Calculated properties

We ran r²SCAN with HSE06 band edges on Mg on the Sc site in ReO3-type scandium trifluoride (remark: further charges may be stable) and found that its PL band width W(300 K) for electron capture by the 0 state is 0.90 eV.